First-principles data

With HSE06+D3(BJ), we obtain for 1T-tantalum disulphide a conventional cell volume (Z = 1) of 53.88 Å³ and a volume per atom of 17.96 Å³. Calculations on Te8 Ti1 W1 Zr2 (space group C2/m) with rev-vdW-DF2 yield a conventional cell volume of 657.6 Å³, a number of atoms in the cell of 24 and a volume per atom of 27.40 Å³.